Calculated properties

Within r²SCAN, KLaP4O12 (potassium lanthanum tetraphosphate) in No. 4 is found to have a ΔE_hull of 0.0 meV per atom, a cohesive energy of the solid of 5.58 eV atom⁻¹ and a ρ_calc of 3.22 g/cm³.

A neutral missing Sr atom (VSr) in SrHfB2C2 in No. 164 (24-atom cell) was studied in r²SCAN, where its avg. 1NN radial relaxation around the defect (+ outward, − inward) equals -0.001 Å and its maximum displacement of a host atom from its unrelaxed position equals 0.020 Å.

Within r²SCAN, the Ca8Mg8ZrO4(AsO4)7F8 (001) surface in No. 5 is found to have a surface energy of 0.80 J m-2.

La2NSeF in No. 12 was studied in PBEsol, where its CBM effective mass equals 0.85 m0.

VMnSi4 in No. 12 was studied in r²SCAN, where its net magnetic moment μ equals 0.11 Bohr magnetons per atom.

Conduction electrons in CaAuScSe3 in No. 11 was studied in r2SCAN with spin–orbit coupling (remark: The undoped crystal's own electrons and holes change the coefficient by 10 μV/K or more up to 10²⁰ per cm³ at 300 K, up to 10²⁰ at 600 K and up to 10²⁰ at 900 K, and the second set's often at heavier doping and lower temperature too. Those values, of which some even have their sign reversed, hang on the gap, and on giving electrons and holes the same relaxation time. r2SCAN usually makes a gap too narrow. HSE06 gives these bands a gap of 0.18 eV), where its thermopower S with 1e+18 carriers/cm³ at 300 K equals 26 uV/K, its thermopower S with 1e+19 carriers/cm³ at 300 K equals -20 uV/K, its thermopower S with 1e+20 carriers/cm³ at 300 K equals -109 uV/K and its thermopower S with 1e+21 carriers/cm³ at 300 K equals -14 uV/K.

CaNi2As2 in P4/nmm was studied in r²SCAN, where its CIELAB lightness equals 73, its a* (CIELAB colour) equals 3, its b* equals 18 and its chroma C* equals 19.

Se2S in No. 1 (-2.4% biaxial strain in the (001) plane) was studied in r2SCAN+rVV10, where its E_strain equals 2.842 meV per atom and its mean in-plane stress σ_∥ (positive = tensile) equals -0.603 GPa.

Ba6RhAg in R-3 was studied in r²SCAN, where its Drude plasma frequency equals 1.83 eV, its √⟨v_F²⟩ equals 2.82 ×10⁵ m/s, its ρ·λ equals 46.9 ×10⁻¹⁶ Ω m², its ω_p,min equals 1.62 eV, its largest intraband plasma frequency equals 2.20 eV and its resistivity × MFP along the best axis equals 34.3 ×10⁻¹⁶ Ω m².

Na3PbIn3Br8 in No. 166 was studied in r2SCAN+rVV10, where its valence-band separation E_v1 − E_v2 equals 0.18 eV.

AgAuZn14 in No. 38 was studied in r²SCAN, where its average Bader charge of Ag equals -0.23 e, its average Bader charge of Au equals -0.80 e and its average Bader charge of Zn equals 0.07 e.

Within r²SCAN, Ta3GaN in No. 63 is found to have a nearest-neighbour bond length d(Ta–N) of 2.12 Å and a nearest-neighbour bond length d(Ta–Ga) of 2.64 Å.

BaLaAgO3 in P21/m was studied in r²SCAN, where its shear modulus G equals 17.0 GPa, its E equals 47.5 GPa, its Poisson's ratio equals 0.40, its ρ_calc equals 5.85 g/cm³, its bulk modulus −V(∂P/∂V) equals 76.9 GPa and its universal elastic anisotropy index equals 1.2.

Ba2ScGaS5 in No. 36 (at 600 K) was studied in r2SCAN+rVV10, where its κ_L along a in a single 100 nm grain equals 2.0 W/m·K, its b-axis κ_ph within one 100 nm crystallite equals 0.62 W/m·K and its κ_L along c in a single 100 nm grain equals 0.78 W/m·K.

Within r²SCAN, Zr2Ni3Si in No. 166 is found to have an ε″ (interband, 0.5 eV) of 79, an ε″ (interband, 0.75 eV) of 53, an ε″ (interband, 1 eV) of 39, an ε″ (interband, 1.25 eV) of 37, an ε″ (interband, 1.5 eV) of 34 and an ε″ (interband, 2 eV) of 20.

Within r2SCAN with spin–orbit coupling, Cs2LiRhI6 in No. 164 is found to have a SOC-induced valence-band spin splitting of 0.00 meV, a valence-band spin-splitting coefficient α of 0.00 eV Å, a spin splitting of the conduction band of 0.00 meV and a coefficient α of the linear-in-k spin splitting in the conduction band of 0.00 eV Å.

AgNiInF6 in No. 163 was studied in r2SCAN+U, where its ΔE_hull equals 39 meV per atom and its ρ_calc equals 5.04 g/cm³.

Lu2Y2C3 in No. 199 was studied in r²SCAN, where its net magnetic moment μ equals 0.00 Bohr magnetons per atom.

the Er2Cu2O5 (100) surface in No. 33 (terminated by half a plane of O over Cu, Er, half a plane of O, O, 2 O, Er, Cu, Cu, Er, 2 O, O, 2 O, Er, Cu, Cu, Er, 2 O, O, 2 O, Er, Cu, Cu, Er, 2 O and O, from the bulk band edges) was studied in r²SCAN (remark: 4f levels left out), where its surface ionization energy equals 5.77 eV.

melt-quenched amorphous silicon magnesium oxynitride (Mg/(Si+Mg) = 0.27, N/(N+O) = 0.73) was studied in r2SCAN+rVV10 (remark: a learned potential made the glass; this method failed its lab check; its conductivities tend to be low), where its Allen–Feldman thermal conductivity κ_AF at T = 600 K equals 1.62 W/m·K.

LaAgGa2Al in No. 119 was studied in PBEsol, where its bulk resistivity at room temperature equals 18.2 uOhm cm.

Within r²SCAN, GaAl3N4 in No. 6 (remark: signs depend on the cell's orientation) is found to have a piezoelectric coefficient e31 of 0.00 C/m², a piezoelectric coefficient e32 of -0.03 C/m², a piezoelectric coefficient e33 of 0.02 C/m² and a piezoelectric coefficient e35 of -0.31 C/m².

B2PN in No. 38 was studied in HSE12s, where its computed band gap equals 0.86 eV.

Pb2AlNbO6 in No. 225 was studied in PBEsol, where its formation energy per atom equals -2.21 eV atom⁻¹.

A Mg-on-vanadium antisite (Mg(V)) in alpha-magnesium pyrovanadate in No. 14 (site 4e at 0.36 0.74 0.03) was studied in r2SCAN with HSE06 band edges (remark: further charges may be stable), where its number of unpaired electrons (q = +2) equals 1, its number of unpaired electrons (q = +1) equals 0.00, its number of unpaired electrons (q = 0) equals 1, its number of unpaired electrons (q = -2) equals 1 and its number of unpaired electrons (q = -3) equals 0.00.

the Pb2CdS3 (001) surface in No. 63 (5.8 Å film) was studied in HSE12, where its computed band gap equals 2.44 eV.

Within r2SCAN+U, BaCo2(PO4)2 in No. 147 is found to have an average Bader volume of Ba of 25.6 Å3, an average Bader volume of Co of 11.8 Å3, an average Bader volume of P of 2.8 Å3 and an average Bader volume of O of 16.9 Å3.

Within r²SCAN, Pd5CuAl4 in P4/mmm is found to have a Drude plasma frequency of 6.87 eV, a √⟨v_F²⟩ of 8.93 ×10⁵ m/s, a ρ·λ of 9.76 ×10⁻¹⁶ Ω m², an ω_p,min of 5.93 eV, a largest intraband plasma frequency of 7.30 eV and a resistivity × MFP along the best axis of 8.68 ×10⁻¹⁶ Ω m².

Within r2SCAN+rVV10, In2GaBi in No. 123 is found to have an electron occupation of the 4p subshell per gallium atom of 1.6, an electron occupation of the 6s subshell per bismuth atom of 1.8, an occupied Bi 6s band center relative to the Fermi level of -10.57 eV, an electron occupation of the 6p subshell per bismuth atom of 3.0 and an occupied Bi 6p band center relative to the Fermi level of -2.98 eV.

Within HSE06, the Si–Mg complex (SiHf–MgHf) in HfZrO4 (HZO) in No. 7 (an ordered alloy) (remark: the host may rearrange around Mg_Hf–Si_Hf(+1); a lower state of Mg_Hf–Si_Hf(+1) may be missing; the host may rearrange around Mg_Hf(0)) is found to have a binding energy (positive means attraction) for Mg(Hf)× + Si(Hf)• ⇌ (Mg(Hf)–Si(Hf))• of 1.48 eV.

Within r²SCAN, CsCuMgF6 in No. 74 is found to have an electron occupation of the 5p subshell per cesium atom of 6.0, a mean energy of the filled cesium 5p states measured from the valence band edge of -4.55 eV, an electron occupation of the 3d subshell per copper atom of 8.7, a mean energy of the filled copper 3d states measured from the valence band edge of -3.29 eV, an electron occupation of the 2p subshell per fluorine atom of 5.7 and a mean energy of the filled fluorine 2p states measured from the valence band edge of -1.82 eV.

MgIrSi in No. 62 was studied in r²SCAN, where its Drude plasma frequency equals 4.19 eV, its √⟨v_F²⟩ equals 5.43 ×10⁵ m/s, its ρ·λ equals 16.2 ×10⁻¹⁶ Ω m², its ω_p,min equals 3.42 eV, its largest intraband plasma frequency equals 5.36 eV and its resistivity × MFP along the best axis equals 10.5 ×10⁻¹⁶ Ω m².